PET-OMat, harmonic, on a structure that the potential relaxed and DFT didn't predicts that orthorhombic Pa₂CrSi₂ (space group Immm) has an edge ratio ν_high/ν_low of the lowest-lying vibrational band gap predicted by an ML potential (1 for a gapless spectrum) of 1.26, a ZPE (MLIP) of 38.1 meV/atom and a vibrational entropy at 298 K by a learned potential of 154.0 J/(mol K).

PBEsol+DMFT predicts that orthorhombic Pt₅PdCo₆ (space group Immm) has an electronic heat capacity coefficient of 241.7 mJ/(mol K²).